DFT results

Compound  Space group  Case  Functional  Result
Gd0.5Y1.5Ti2O7  Fd-3m  random alloy  DFT-HSE06  calculated energy band gap 4.5 eV
Au1 Ni5  Cmmm  -  DFT-r2SCAN  electronic density of states N(E$_{F}$) with SO coupling 1.37 per eV per atom